First-principles data

chalcopyrite CuGaTe2 in I-42d, (110) surface, against: TiO2
functional: r2SCAN+rVV10
E_vac − E_VBM (semilocal DFT): 4.76 eV
surface electron affinity (semilocal DFT): 3.98 eV

(1 0 0)-oriented Ac₄SbSi₂O₈Br surface in P2₁/m
functional: r2SCAN+rVV10
E_vac − E_VBM (semilocal DFT): 3.89 eV
surface electron affinity (semilocal DFT): 1.36 eV